Computed values

We ran r2SCAN on an interstitial H atom (H<sub>i</sub>) in hexagonal ruthenium boride RuB [P6<sub>3</sub>/mmc, hexagonal] and found that its binding energy of one added H atom is -0.97 eV, its volume that one added H atom takes up is 2.9 Å³ and its change of the cell's net moment with one H atom added is 0.00 μB. When an interstitial H atom (H<sub>i</sub>) in zircon-type TaBO<sub>4</sub> is calculated with r2SCAN (remark: may include the filling of a band), the binding energy of one added H atom is -2.30 eV.